Calculated properties

r2SCAN0 predicts that Sr₂CuO₂Cl₂ (SCOC) (space group #139) has a unit cell volume (Z = 2) of 245.1 Å³ and a volume per atom of 17.51 Å³.
r²SCAN gives Hg₃RhTm₄ (space group #229) a unit cell volume of 363.4 Å³ and a number of formula units Z of 2.
r²SCAN gives CsAcSe2 (space group P63/mmc) a unit cell volume (Z = 2) of 311.4 Å³.
r2SCAN+rVV10 gives Cu₆Ni (space group #12) a unit cell volume (14 atoms) of 155.6 Å³ and a volume per atom of 11.12 Å³.